According to r²SCAN, the magnesium vanadium nitride Mg<sub>2</sub>VN<sub>3</sub> (space group Cmc2<sub>1</sub>) has a highest phonon frequency of 928 cm-1, a highest longitudinal phonon frequency at gamma of 928 cm-1, a mean phonon frequency of 436 cm-1, a Debye temperature of the mean phonon frequency of 837 K, a widest phonon gap of 18 cm-1 and a zero point energy of 81.2 meV/atom.
According to PET-MAD-S 1.6 (machine-learned potential), the rubidium potassium bromide RbKBr<sub>2</sub> (space group Fm-3m) (in the unit cell of RbKCl<sub>2</sub>) has a lowest optical phonon at the zone centre (negative if imaginary) of 115.1 cm⁻¹.